We ran r²SCAN on Sn2(AsO4)(PO4)(OH)2·2H2O (P1) and found that its volume is 11.3 Å³ per atom. When Zr8CuAgGa2 (P422) is calculated with HISS, the density of states within about 0.4 eV of the Fermi level is 0.691 states/eV per atom. We ran r²SCAN on Sr3Cu2Sn4 (C2/m) and found that its plasma frequency is 3.19 eV, its rms Fermi velocity is 4.88 ×10⁵ m/s, its resistivity times mean free path is 26.8 ×10⁻¹⁶ Ω m², its lowest plasma frequency is 1.92 eV, its highest plasma frequency is 3.67 eV and its resistivity times mean free path along best axis is 19.7 ×10⁻¹⁶ Ω m². We ran r2SCAN+rVV10 on C4H12Cu2F4N2O4 (C2/c) and found that its electron density of states mass is 18 m_e, its effective density of conduction states at 300 K is 1.9e+21 per cm³, its distance to the next conduction band of its spin is 0.00 eV, its hole mass is 8.9 m_e, its hole density of states mass is 11 m_e and its effective density of valence states at 300 K is 9.1e+20 per cm³. When a (210) slab of maslovite (BiPtTe) is calculated with r²SCAN, the work function is 4.42 eV. We ran MACE-MPA-0+D3(BJ) (machine-learned potential) on Hg2GeTe4 (I-4) (+1.12% shear, axes [001] and [100]) and found that its energy relative to the unstrained cell is 0.231 meV/atom and its shear stress is 0.205 GPa. We ran r2SCAN+rVV10 on FrCmSe4 (P4/nbm) and found that its electron density of states mass is 1.8 m_e, its effective density of conduction states at 300 K is 6.1e+19 per cm³, its distance to the next conduction band of its spin is 0.24 eV, its hole mass is 0.60 m_e, its hole density of states mass is 1.4 m_e and its effective density of valence states at 300 K is 4.2e+19 per cm³. We ran r²SCAN on La2Rh4AgSn3 (P-4m2) and found that its mean Bader charge (La) is 1.62 e, its mean Bader charge (Rh) is -0.90 e, its mean Bader charge (Ag) is -0.24 e and its mean Bader charge (Sn) is 0.21 e. We ran GLLB-SC on C8H6BrN (P-1) (remark: doubtful) and found that its hole mass (harmonic mean over directions) is 4.377 m_e. We ran r2SCAN with spin–orbit coupling on p-type carriers in AgZnGaS3 (Cm) and found that its Seebeck coefficient at 900 K (doping 1e+18 per cm³) is 705 μV/K, its Seebeck coefficient at 900 K (doping 1e+19 per cm³) is 511 μV/K, its Seebeck coefficient at 900 K (doping 1e+20 per cm³) is 313 μV/K and its Seebeck coefficient at 900 K (doping 1e+21 per cm³) is 121 μV/K. We ran r2SCAN+rVV10 on TmScIn2Te4 (P2/m) and found that its states at Fermi level with spin-orbit coupling is 0.08 per eV per atom. We ran r²SCAN on a (11-1) slab of Lu2O2(O2) (C2/m) (O termination above O and Lu, from the bulk band edges) and found that its surface ionization energy is 5.89 eV.